Computed values

orthorhombic Mg₃TiO₂(BO₃)₂ (Pmc2₁) / r2SCAN+rVV10 / magnetic moment: 0.0 μB per atom
ErSbO4 (P21/c) / DFT-r2SCAN / V/N: 12 Å³ per atom
Eu2MgReO6 (P21/c) / DFT-r2SCAN / mean Bader atomic volume of europium: 15.8 Å^3 / mean Bader atomic volume of magnesium: 4.4 Å^3 / mean Bader atomic volume of rhenium: 9.8 Å^3 / mean Bader atomic volume of oxygen: 12.5 Å^3
TaNbRu4Co2 (Pmm2), neutral Co-on-Ta antisite, 32-atom cell, from the pure elements / r2SCAN+rVV10 / defect formation energy: 1.4 eV
tetragonal Ca₂Ru₅Ga₉ (I4/mmm) / DFT-r2SCAN / perceptual lightness L*: 77 / CIELAB a*: -3 / b*: 6 / CIELAB chroma C*: 7
A15 W, biaxially strained by -0.75% in the (001) plane / DFT-HSE06 / lowest zone-centre optic mode frequency (negative when imaginary): 99.87 cm^-1
WC-type TaN / DFT-r2SCAN / Ta RMS displacement per axis at 298 K: 0.037 Å / N RMS displacement per axis at 298 K: 0.054 Å
orthorhombic SiO₂ (Pnma) / DD-PBE0 / calculated bandgap: 9.8 eV [measured: SiO2 (phase not stated): band gap 9.0 eV (indirect)]
rhombohedral BeW₂N₄ (R3m) / DFT-r2SCAN / calculated bandgap: 0.8 eV
orthorhombic Rb₂SbF₅ (Cmcm) / DFT-r2SCAN / single-crystal elastic constant C11: 52.7 GPa / single-crystal elastic constant C12: 12.7 GPa / single-crystal elastic constant C13: 26.5 GPa / single-crystal elastic constant C22: 27.0 GPa / single-crystal elastic constant C23: 13.6 GPa / single-crystal elastic constant C33: 51.7 GPa
LiAlSi (F-43m), (110) surface, ending in LiAlSi over LiAlSi, from the bulk band edges / DFT-HSE06 / surface electron affinity: 3.5 eV
tetragonal MgGeAs₂(001)/rhombohedral RbLaO₂(101̄4) / r2SCAN+rVV10 / work of separation: 0.516 J/m^2 / shortest film–substrate distance: 1.86 Å / dipole potential step across the interface: 2.39 eV